Simulation summary

CdZn<sub>2</sub>WAs<sub>4</sub> (space group No. 121), lattice parameters set to MgZn<sub>2</sub>WAs<sub>4</sub> values; LDA; density of states within about 0.2 eV of the Fermi level: 0.216 states/eV per atom
TiNb2Si2 (space group P4/mbm); r²SCAN-L; density of states within about 0.2 eV of the Fermi level: 0.273 states/eV per atom
TaWSe2Te2 (space group P3m1), -0.5% biaxial strain in the (0001) plane; r²SCAN; density of states within about 0.2 eV of the Fermi level: 0.472 states/eV per atom
Ca<sub>2</sub>Pt<sub>3</sub>Cu (space group No. 166); mBEEF; density of states within about 0.2 eV of the Fermi level: 0.522 states/eV per atom
AuPd3 (space group Cmmm), at 4.5 GPa; optB88-vdW; density of states within about 0.2 eV of the Fermi level: 1.487 states/eV per atom; mean Fermi velocity: 2.646 10⁵ m/s
Mo<sub>6</sub>SnPb (space group No. 123); r²SCAN; density of states within about 0.2 eV of the Fermi level: 0.903 states/eV per atom; shear modulus (Hill average): 51.00 GPa; Young's modulus (Hill average): 141.9 GPa; elastic constant C11: 351.8 GPa; elastic constant C12: 104.4 GPa; elastic constant C13: 193.5 GPa
Ag4NiIn3 (space group P2/m); r²SCAN; density of states within about 0.2 eV of the Fermi level: 0.317 states/eV per atom
WC-type MoN (space group P-6m2), +2.4% shear strain between [11-20] and [0001]; HSE06; density of states within about 0.2 eV of the Fermi level: 0.444 states/eV per atom; mean Fermi velocity: 7.570 10⁵ m/s; energy relative to the unstrained cell: 2.708 meV/atom; shear stress: 3.770 GPa
MoInZn<sub>2</sub> (space group No. 123); LDA; density of states within about 0.2 eV of the Fermi level: 0.613 states/eV per atom
La2Sc2HfZrPt4 (space group C222); r²SCAN+SOC; density of states within about 0.2 eV of the Fermi level: 0.799 states/eV per atom
Mn<sub>2</sub>CoZn (space group No. 99), pressure: 2.5 GPa; PBEsol+SOC; density of states within about 0.2 eV of the Fermi level: 0.969 states/eV per atom; largest spin moment on one atom: 3.204 μB; largest orbital moment on one atom, in size: 0.041 μB
CoPdSi (space group No. 216), lattice parameters set to IrPdSi values; PBEsol; density of states within about 0.2 eV of the Fermi level: 0.723 states/eV per atom; mean Fermi velocity: 3.860 10⁵ m/s; spin polarisation near the Fermi level: -23.00 %; largest spin moment on one atom: 0.184 μB
FeCo<sub>3</sub>Pd (space group No. 11); r²SCAN+rVV10; density of states within about 0.2 eV of the Fermi level: 0.705 states/eV per atom; spin polarisation near the Fermi level: -56.98 %; largest spin moment on one atom: 3.105 μB
WC-type niobium mononitride, applied [11-20]–[0001] shear of +3.6%; r²SCAN; density of states within about 0.2 eV of the Fermi level: 0.093 states/eV per atom; energy relative to the unstrained cell: 9.925 meV/atom; shear stress: 8.115 GPa
InVO<sub>2</sub> (space group No. 166), applied [0001]–[1-100] shear of +1.5%; HSE03; density of states within about 0.2 eV of the Fermi level: 0.042 states/eV per atom; spin polarisation near the Fermi level: -21.17 %; largest spin moment on one atom: 1.668 μB; energy relative to the unstrained cell: 0.391 meV/atom; shear stress: 0.639 GPa
Os<sub>3</sub>Si (space group No. 225); r²SCAN+SOC; density of states within about 0.2 eV of the Fermi level: 1.051 states/eV per atom
ZrAu<sub>4</sub> (space group No. 87); HSE06; density of states within about 0.2 eV of the Fermi level: 0.263 states/eV per atom
Mn<sub>2</sub>Al (space group No. 139), +0.5% biaxial strain parallel to (110); HSE06; density of states within about 0.2 eV of the Fermi level: 0.780 states/eV per atom; mean Fermi velocity: 3.197 10⁵ m/s; energy relative to the unstrained cell: 0.467 meV/atom; mean in-plane stress, positive in tension: 1.894 GPa
PdAl<sub>2</sub> (space group No. 189); HSE06; density of states within about 0.2 eV of the Fermi level: 0.277 states/eV per atom
MgCoAu2B (space group P4/mmm); r²SCAN; density of states within about 0.2 eV of the Fermi level: 0.268 states/eV per atom; spin polarisation near the Fermi level: 6.79 %; largest spin moment on one atom: 1.675 μB
Zr<sub>2</sub>TaFe (110) surface (space group No. 99), 10.9 Å thin film; PBEsol; density of states within about 0.2 eV of the Fermi level: 0.984 states/eV per atom; spin polarisation near the Fermi level: -2.65 %; largest spin moment on one atom: 0.782 μB
WNi<sub>2</sub> (space group No. 63); LDA; density of states within about 0.2 eV of the Fermi level: 0.450 states/eV per atom
Nb3Co (space group Pm-3n); LDA; density of states within about 0.2 eV of the Fermi level: 0.930 states/eV per atom
Sr<sub>2</sub>IrRhZn<sub>4</sub> (space group No. 38); r²SCAN+SOC; density of states within about 0.2 eV of the Fermi level: 0.500 states/eV per atom